Computed values

Compound, Symmetry, Case, Method, Strong-absorption edge at α = 10 × 10⁴ cm⁻¹ [eV], Power reflection coefficient at 589 nm [%], Real refractive index (589 nm), Imaginary refractive index (589 nm), Real refractive index (193 nm), Imaginary refractive index (193 nm)
LiLa2RuO6, P21/c, -, r²SCAN, 2.340, 24.66, 2.970, 0.097, 2.292, 1.234
ZnBiNO, "P4/nmm, no. 129", at 12 gigapascals, HSE06, 2.835, 29.20, 3.350, 0.062, 2.255, 1.961
Pb₂Zn₂SeTe₃, "P4̄m2, no. 115", -, r²SCAN, 1.643, 36.79, 3.828, 0.956, 1.338, 1.702
Ag2HfBr5I, I4mm, -, r2SCAN+rVV10, 2.978, 15.01, 2.265, 0.002, 2.430, 1.039